Simulation summary

| crystal | symmetry | method | volume of the conventional unit cell [Å³] | number of atoms in the cell | volume per atom [Å³] |
|---|---|---|---|---|---|
| AuBr | P42/ncm | MACE-MPA-0+D3(BJ) (machine-learned potential) | 219.6 | 8 | 27.45 |